Simulation summary

When Ag1 Pt1 Sn2 Sr2 in Pmc21 is calculated with r2SCAN+rVV10, the unit-cell volume (Z = 2) is 303.2 Å³.

We ran r²SCAN on K1 Pt1 Si1 in P63/mmc and found that its volume of the unit cell (6 atoms) is 152.7 Å³ and its volume per atom is 25.45 Å³.

We ran rev-vdW-DF2 on copper carbodiimide in Cmcm and found that its cell volume V is 173.4 Å³ and its number of formula units Z is 4.

When Al1 La1 N8 Sc6 in C2/m is calculated with r²SCAN, the cell volume is 386.2 Å³, the number of atoms in the cell is 32 and the volume per atom is 12.07 Å³.

We ran PET-OMat-S (machine-learned potential) on orthorhombic LuFeO3 and found that its conventional cell volume is 223.8 Å³, its number of formula units Z is 4 and its volume per atom is 11.19 Å³.

We ran r2SCAN+U on Al1 Gd1 Mg1 O6 Ti1 in Pc and found that its unit cell volume is 205.0 Å³ and its number of atoms in the cell is 20.

We ran r²SCAN on HfVO4 in P4/mmm and found that its unit cell volume (Z = 1) is 58.55 Å³ and its volume per atom is 9.758 Å³.

We ran r²SCAN on Ba4 Hf3 O10 in I4/mmm and found that its unit-cell volume (Z = 2) is 525.3 Å³.

We ran r2SCAN+rVV10 on Fe1 Te4 in P21/c and found that its unit cell volume (10 atoms) is 264.7 Å³.

We ran rev-vdW-DF2 on Ge3 S2 Se1 in P3m1 and found that its volume of the conventional unit cell (Z = 1) is 128.2 Å³.

We ran MACE-MPA-0 (machine-learned potential) on Hf3 O8 Si1 in Pmm2 and found that its conventional cell volume is 131.2 Å³ and its number of formula units Z is 1.

When Al3 Ga1 N4 in Cm is calculated with PBEsol, the cell volume is 342.0 Å³, the number of formula units Z is 4 and the volume per atom is 10.69 Å³.

We ran r²SCAN on Ba3 Nb16 O23 in Cmmm and found that its volume of the conventional unit cell is 1091 Å³ and its number of atoms in the cell is 84.

We ran HSE06 on Ca1 Cd1 Ga1 Sr1 in F-43m and found that its unit cell volume (16 atoms) is 466.0 Å³.

We ran r²SCAN on La1 Ni10 Sc1 in Pmmm and found that its unit cell volume is 159.0 Å³, its number of formula units Z is 1 and its volume per atom is 13.25 Å³.

When La6 Ni4 O13 in Amm2 is calculated with r2SCAN+U, the cell volume V (Z = 2) is 620.1 Å³.

When Al1 Be2 Ir3 in P-3m1 is calculated with r²SCAN, the unit cell volume is 70.50 Å³ and the number of atoms in the cell is 6.

We ran HSE06 on Ba4 Ge1 P1 in P4/mmm and found that its volume of the unit cell (6 atoms) is 242.5 Å³.

We ran r²SCAN on Ce2CoSi2 in C2/m and found that its cell volume (20 atoms) is 402.4 Å³ and its volume per atom is 20.12 Å³.

We ran r2SCAN+D3 on B21 W5 in P63/m and found that its unit-cell volume is 437.8 Å³, its number of formula units Z is 2 and its volume per atom is 8.420 Å³.

We ran PBEsol on CsLiO2 in C2/c and found that its volume of the conventional unit cell (16 atoms) is 308.2 Å³.

We ran r²SCAN on Ba3 Cs2 Sn12 in P-31m and found that its cell volume (17 atoms) is 699.0 Å³.

When Ge1 Sn2 Te6 in P-3m1 is calculated with vdW-DF3-opt1, the cell volume V is 266.9 Å³ and the number of formula units Z is 1.

When Ca3Co2O6 in R-3c is calculated with r²SCAN, the cell volume V (hexagonal axes) is 733.3 Å³ and the number of atoms in the cell is 66.

When scandium niobate in I41/amd is calculated with PBEsol, the cell volume (24 atoms) is 308.4 Å³.

We ran r²SCAN on Cr1 Fr2 H6 Na1 in P-3m1 and found that its volume of the unit cell (Z = 1) is 202.5 Å³.

We ran PET-OMAD-S (machine-learned potential) on Ge1 S2 Sc3 in P-3m1 and found that its cell volume (Z = 1) is 108.7 Å³.

When Co1 Cu4 Ni5 in P4/mmm is calculated with EAM (force field), the cell volume V (Z = 1) is 112.8 Å³.

When B18 K5 Rb1 Si6 in P-3m1 is calculated with r²SCAN, the cell volume V is 783.6 Å³ and the number of atoms in the cell is 60.

When Mg2TeO5 in C2/c is calculated with r²SCAN, the conventional cell volume is 352.3 Å³, the number of atoms in the cell is 32 and the volume per atom is 11.01 Å³.

When Ag2 Ga2 S1 Se3 in Fmm2 is calculated with PET-MAD-S 1.6 (machine-learned potential), the cell volume is 678.8 Å³ and the number of formula units Z is 4.

We ran r²SCAN on Cu2 Ge3 La6 Ni1 in P21/m and found that its cell volume is 625.4 Å³, its number of atoms in the cell is 24 and its volume per atom is 26.06 Å³.